Simulation summary

formula & symmetry & case & method & remark & result \\
\hline
Fe1 Mg1 O6 Te1 & P312, no. 149 & - & r²SCAN+U shifted to the HSE06 gap & - & theoretical onset above band gap 0.12 eV; onset of direct absorption at 10 per μm 2.07 eV; direct absorption at 589 nm 10 per μm; efficiency of an ideal solar cell 0.5 μm thick by direct absorption 20.4 % \\
thallium praseodymium telluride (TlPrTe$_{2}$) & R-3m, no. 166 & n-type conduction & HSE06 & - & highest power factor over relaxation time (300 K) 19 ×10¹⁰ W/(m K² s); highest power factor over relaxation time (600 K) 48 ×10¹⁰ W/(m K² s); highest power factor over relaxation time (900 K) 73 ×10¹⁰ W/(m K² s) \\
zirconium tin oxide (ZrSnO$_{4}$) & Cmmm, no. 65 & - & HSE06 & doubtful: it includes the strain energy of another functional's geometry & energy of formation -2.6 eV/atom \\
magnesium vanadium fluoride (MgVF$_{5}$) & P2$_{1}$/c, no. 14 & - & r²SCAN+U & - & mean Bader basin volume (Mg) 4.7 Å³; mean Bader basin volume (V) 7.9 Å³; mean Bader basin volume (F) 14.4 Å³ \\
RuAl(110)/1L PtTe$_{2}$ & - & - & r²SCAN+rVV10 & - & unrelaxed work of separation 1.87 J/m²; spacing 2.46 Å; work function of the contact 4.86 eV; change of vacuum level on adding the sheet -0.162 eV \\
intermetallic HfAu$_{8}$ & I4/mmm, no. 139 & - & r2SCAN & - & field gradient Vzz (Hf) -6.44 ×10²¹ V/m²; field gradient's asymmetry (Hf) 0.00; quadrupole coupling size (Hf) 525 MHz; highest NQR line (Hf) 112 MHz \\
strontium calcium silicide (SrCaSi) & Pnma, no. 62 & (001)-oriented surface, Sr-terminated, with Si beneath, from the bulk band edges & HSE06 & - & surface ionization energy 2.6 eV \\
CoSn4 & Ccce & - & r2SCAN & - & lowest optical phonon at the zone centre (negative if imaginary) -35.67 cm⁻¹ \\
C21H34O4SSi & P1 & - & r²SCAN+rVV10 & - & energy above hull 177 meV/atom; cohesive energy 4.51 eV/atom; density 1.30 g/cm³ \\
iridium boride (Ir$_{2}$B) & P6$_{3}$/mmc, no. 194 & - & rev-vdW-DF2 & - & density 18.35 g/cm³; energy above competing phases 30 meV/atom; states at Fermi level 0.63 per eV per atom \\
platinum gold fluoride (PtAu$_{2}$F$_{8}$) & P2$_{1}$/c, no. 14 & - & r²SCAN shifted to the HSE06 gap & - & refractive index at 589 nm (at 6° from a) 1.99; refractive index at 589 nm (nearly perpendicular to the ab plane) 2.20; refractive index at 589 nm (along b) 2.22 \\
parkerite-type Pd$_{3}$Bi$_{2}$Se$_{2}$ & - & - & r2SCAN & - & shear modulus 13.6 GPa; Young's modulus 37.8 GPa; Poisson ratio 0.39; density 9.52 g/cm³; hydrostatic bulk modulus 59.2 GPa; universal anisotropy index 3.0 \\
Na2PdSe2 & Cmc21 & Cl substituting for Se (site 2 of 2), 12.5% Cl & r2SCAN & doubtful & lattice constant c 11.35 Å \\
NbIn & R-3m & - & r2SCAN & - & density of states within about 0.4 eV of the Fermi level 0.670 states/eV per atom \\
intermetallic Sc$_{3}$Pd$_{2}$Ag$_{3}$ & P-62m, no. 189 & - & r2SCAN & - & resistivity times mean free path along worst axis 15.4 ×10⁻¹⁶ Ω m² \\
rutile SnO$_{2}$ & P4$_{2}$/mnm, no. 136 & nearest-neighbor Ga$_\text{Sn}$–Ta$_\text{Sn}$ pair & HSE06 & - & binding energy (positive if they attract) (Ga_Sn(0) + Ta_Sn(+1) → Ga_Sn–Ta_Sn(+1)) 0.20 eV; binding energy (positive if they attract) (Ga_Sn(-1) + Ta_Sn(+1) → Ga_Sn–Ta_Sn(0)) 0.55 eV \\